Computed values

[GW (G0W0@r²SCAN)] orthorhombic ZnSr3O4 in Amm2: theoretical band-gap energy = 3.4 eV
[r²SCAN+rVV10] triclinic PdCs4P2S8 in P-1: E_above_hull = 5 meV atom⁻¹, atomisation energy per atom = 3.66 eV per atom, density = 3.54 g/cm^3
[r²SCAN+rVV10 shifted to the HSE06 gap] tetragonal AuAgCs2Br2Cl4 in I4/mmm: refractive index extrapolated to infinite wavelength = 2.74, ε∞ = 7.50, long-wavelength birefringence = 0.934, birefringence at 589 nm = 1.205, direct-transition absorption onset at α = 1 × 10⁴ cm⁻¹ = 1.10 eV
[r²SCAN + SOC] monoclinic Ag2GeTe3 in Cc, electron transport (remark: The undoped crystal's own electrons and holes change the coefficient by 10 μV/K or more up to 10¹⁸ per cm³ at 300 K, up to 10¹⁹ at 600 K and up to 10²⁰ at 900 K, and the second set's often at heavier doping and lower temperature too. Those values hang on the gap, and on giving electrons and holes the same relaxation time. r2SCAN usually makes a gap too narrow. HSE06 gives these bands a gap of 0.27 eV): S at carrier concentration 1e+18 cm⁻³ and T = 900 K = -26 μV K⁻¹, S at carrier concentration 1e+19 cm⁻³ and T = 900 K = -55 μV K⁻¹, S at carrier concentration 1e+20 cm⁻³ and T = 900 K = -171 μV K⁻¹, S at carrier concentration 1e+21 cm⁻³ and T = 900 K = -84 μV K⁻¹
[HSE06 hybrid DFT] trigonal ZrTiY in P3m1: theoretical band-gap energy = 0.0 eV
[r²SCAN + SOC] orthorhombic PbAg2GeS4 in Ama2 (remark: The undoped crystal's own electrons and holes change the coefficient by 10 μV/K or more up to 10¹⁸ per cm³ at 900 K, and the second set's often at heavier doping and lower temperature too. Those values hang on the gap, and on giving electrons and holes the same relaxation time. r2SCAN usually makes a gap too narrow): Seebeck coefficient Sa of the undoped material at 600 K = -800 μV K⁻¹, Seebeck coefficient Sa of the undoped material at 900 K = -689 μV K⁻¹, intrinsic Sbb(900 K) = 24 μV K⁻¹, Seebeck tensor component Scc at 600 K without doping = 557 μV K⁻¹, Seebeck tensor component Scc at 900 K without doping = 352 μV K⁻¹
[HSE06+BSE] rhombohedral MgSrS2O8 in R-3: binding energy of the lowest Q = 0 exciton = 1.136 eV, n_BSE(589 nm) = 1.695
[r2SCAN meta-GGA] tetragonal GaReSi in P4/nmm: ε∞ = 19.5, ε_ion = 24.5, optical index n = 4.42, linear birefringence = 0.307, electronic zero-frequency reflectivity R(0) = 0.398, electronic polarizability = 8.39 Å³ per formula unit
[r2SCAN meta-GGA] L21 SnNbNi2, (100) facet, 2 Ni termination above NbSn: electron work function = 4.8 eV
[GGA-PBEsol] orthorhombic Sn2Ni2CaSrGe4 in Aem2, periodic 2/2 multilayer: average DOS within approximately ±0.4 eV of the Fermi level = 0.340 states/eV per atom
[r²SCAN with HSE06 band edges] orthorhombic sodium gallate in Pna21, Mg substitutional on Ga (remark: further charges may be stable): zero-phonon line for electron capture in charge state 0 = 2.59 eV, Franck–Condon shift for electron capture at charge 0 = 1.05 eV, average vibrational quantum for electron capture by a centre of charge 0 = 54 meV, HR factor S, lower limit (e⁻ capture, charge state 0) = 19.4, classical ΔEb for nonradiative electron capture at charge 0 = 0.56 eV, emission peak energy for radiative electron capture in charge state 0 = 1.54 eV
[r²SCAN+rVV10] Co2FeGa(111) (Fm-3m) on a PtSn2(111) (Fm-3m) substrate: ideal work of separation = 2.77 J/m^2, shortest nearest-neighbor distance across the interface = 2.49 Å, work function of Co2FeGa minus that of PtSn2 = -0.191 eV
[PET-OMat-S (machine-learned potential)] tetragonal Ga2Mn2Y in I4/mmm (remark: not the ground state; without LO-TO splitting): highest phonon wavenumber at q = 0 (without LO–TO splitting) = 252 cm^-1
[HSE06 + SOC] monoclinic CH3NH3AsO2·H2O in P21, electron transport: S at carrier concentration 1e+18 cm⁻³ and T = 300 K = -633 μV K⁻¹, S at carrier concentration 1e+19 cm⁻³ and T = 300 K = -435 μV K⁻¹, S at carrier concentration 1e+20 cm⁻³ and T = 300 K = -241 μV K⁻¹, S at carrier concentration 1e+21 cm⁻³ and T = 300 K = -70 μV K⁻¹
[r²SCAN + SOC] trigonal BaGeTeO6 in P312, p-type transport: S at carrier concentration 1e+18 cm⁻³ and T = 300 K = 786 μV K⁻¹, S at carrier concentration 1e+19 cm⁻³ and T = 300 K = 588 μV K⁻¹, S at carrier concentration 1e+20 cm⁻³ and T = 300 K = 390 μV K⁻¹, S at carrier concentration 1e+21 cm⁻³ and T = 300 K = 195 μV K⁻¹
[r2SCAN meta-GGA] trigonal Os2MnB2 in P-3m1: max. atomic moment = 3.74 Bohr magnetons, magnetisation μ0M = 0.00 T, modulus of the electron spin polarization P(EF) = 0.00 %, min(E_non-FM) − EFM = -22 meV per magnetic atom
[DD-PBE0] rhombohedral Sb2Se2Te in R3m, Ni substitutional on Sb (next to 3 Se and 3 Te), substitution level 1/14 (remark: doubtful): total spin magnetic moment of the cell = 3 Bohr magnetons
[r²SCAN + SOC] trigonal Fe2Te in P-3m1: magnetocrystalline anisotropy K = 5.49 MJ/m³, MCA energy = 0.98 meV per magnetic atom, magnetic anisotropy field HK = 12 T, magnetic hardness parameter κ = 2.22, theoretical maximum energy product = 278 kJ/m³, spin contribution to the magnetization = 1.18 T
[GGA-PBEsol] tetragonal AlMg2NaS4 in I-42m: bulk modulus = 45 GPa
[r²SCAN with HSE06 band edges] TiAl3 on a Ga2AsSb(110) substrate (remark: this method failed its lab check): electron Schottky barrier = 0.09 eV, hole Schottky barrier = 0.32 eV
[r2SCAN meta-GGA] orthorhombic ZnAg8Mg2 in Imm2: number of electrons in occupied 4d states per Ag atom = 9.9, DOS-weighted average of E − EF over occupied Ag 4d states = -4.99 eV, number of electrons in occupied 3d states per Zn atom = 10, DOS-weighted average of E − EF over occupied Zn 3d states = -7.53 eV
[r2SCAN meta-GGA] orthorhombic SnAu2Sb in Pmmm: product of resistivity and electron mean free path along the least favourable axis = 8.52 ×10⁻¹⁶ Ω m²
[GGA-PBEsol] tetragonal AgZrGe2 in P4/nmm: resistivity ρ at 300 K = 27 micro-ohm cm
[r2SCAN meta-GGA] NaTbSiS4 in P21/m: hole effective mass along b = 0.41 m_0, mh* (6° from c*) = 2.7 m_0, hole effective mass at 6° from the a axis = 3.8 m_0
[GGA-PBEsol] tetragonal BiHg2Ba2K2Sb in P-4m2: hole conductivity effective mass (directional harmonic mean) = 0.277 m_0, enthalpy of mixing ΔH_mix from the F-43m end members KBaHgBi and KBaHgSb = 0.101 meV atom⁻¹
[HSE06 hybrid DFT] monoclinic NbTiCa2O6 in P21/m: maximum absolute local magnetic moment on Ti (atomic-sphere integration) = 0.65 Bohr magnetons
[r2SCAN meta-GGA] orthorhombic chromium diantimonide in Pnnm: stiffness matrix element C11 = 127 GPa, stiffness matrix element C12 = 35.0 GPa, stiffness matrix element C13 = 47.2 GPa, stiffness matrix element C22 = 145 GPa, stiffness matrix element C23 = 26.2 GPa, stiffness matrix element C33 = 116 GPa
[r2SCAN meta-GGA] monoclinic BiPt3Ba6 in P21/m: DOS(EF) = 0.49 per eV per atom
[r²SCAN+rVV10] tetragonal Zr2ScTe2 in I4mm: shear modulus G = 32 GPa, E-modulus = 78 GPa
[GGA-PBEsol] La2TaNb3Au4 in C222, on the lattice of La2TaNb3Ir4 (remark: without LO-TO splitting): highest phonon wavenumber at q = 0 (without LO–TO splitting) = 253 cm^-1
[PET-OMat-S (machine-learned potential)] tetragonal Ga4Zn3PtLa2 in P-4m2, neutral Ga vacancy defect (site 2 of 3), 40-atom cell, μi = μi(pure element): defect formation energy = 1.3 eV
[Boltzmann equation in r²SCAN] orthorhombic IrTcSi3 in Pbcn, temperature: 300: mean relative phonon linewidth at room temperature (r2SCAN) = 1.7 %, coherence fraction κC/(κP + κC) at room temperature from r2SCAN BTE calculations = 10.00 %